Computed values

Calculations on Alᵢ in monoclinic Al₂Se₃ in Cc with r2SCAN+rVV10 with HSE06 band edges yield a transition level above valence band (+3/+1) of 1.27 eV, a transition level below conduction band (+3/+1) of 1.70 eV, a transition level above valence band (+1/0) of 2.61 eV, a transition level below conduction band (+1/0) of 0.35 eV, a transition level above valence band (0/-1) of 2.68 eV and a transition level below conduction band (0/-1) of 0.29 eV. Calculations on orthorhombic AlFeZr in Imma with DFT-r2SCAN yield a site moments (Zr) of -0.54 μB, a site moments (Fe) of 2.45 μB and a site moments (Al) of -0.04 μB. Calculations on tetragonal Au₄MgY₅ in P4/mmm with DFT-r2SCAN yield a width of hyperbolic range of 0.00 eV and a mean interband ε2 from 800 to 2500 nm of 30. With G0W0@HSE06 with spin-orbit coupling, we obtain for monoclinic BiIn₂BaSb in P2/m an inversion energy by G0W0 (negative if inverted) of 0.44 eV, a margin of the class by G0W0 of 0.44 eV and a lasting inversion energy by G0W0 of 0.44 eV. Calculations on Fᵢ in rhombohedral TiZnF₆ in R-3 with r2SCAN with HSE06 band edges yield a zero phonon line (electron capture at charge 0) of 4.18 eV, a relaxation energy (electron capture at charge 0) of 2.51 eV, a mean phonon energy (electron capture at charge 0) of 61 meV, a lower bound on the Huang Rhys factor (electron capture at charge 0) of 40.8, a classical barrier to nonradiative capture (electron capture at charge 0) of 0.28 eV and an emission peak if radiative (electron capture at charge 0) of 1.67 eV. Calculations on C4H6N3NaO6 in P21/c with DFT-HSE06 yield a calculated band gap of 5.16 eV. Calculations on the MnP-type PtGe (101) surface in Pnma (Ge-terminated, with Ge and 2 Pt beneath) with DFT-r2SCAN yield an outer atoms move out from slab middle (Ge) of -0.12 Å. With DFT-r2SCAN, we obtain for ScRuAl3 in Pm-3m a states at the Fermi level per eV per atom of its element (Sc 3d) of 0.34, a states at the Fermi level per eV per atom of its element (Ru 4d) of 0.47 and a states at the Fermi level per eV per atom of its element (Al 3p) of 0.16. With DFT-r2SCAN, we obtain for tetragonal Cu₂CaSr₂O₄Cl₂ in I4/mmm a distance to the next valence band of its spin of 0.00 eV. Calculations on v_{Bi} in tetragonal BiMgBaF in P4/nmm with DD-RSH-CAM yield a transition level above valence band (+2/+1) of 0.26 eV, a transition level below conduction band (+2/+1) of 1.45 eV, a transition level above valence band (+1/0) of 1.35 eV and a transition level below conduction band (+1/0) of 0.36 eV. With r2SCAN+rVV10, we obtain for Pm-3m Sc3InN(100) on Pm-3m TiRu(100) a work of separation of 5.33 J/m², a shortest distance across of 2.16 Å and a contact potential of -0.597 eV. With HSE06+SOC, we obtain for hole carriers in orthorhombic ordered Ba₁.₅Ca₀.₅Ge in Ibam a highest power factor over relaxation time (300 K) of 5.5 ×10¹⁰ W/(m K² s), a highest power factor over relaxation time (600 K) of 16 ×10¹⁰ W/(m K² s) and a highest power factor over relaxation time (900 K) of 24 ×10¹⁰ W/(m K² s).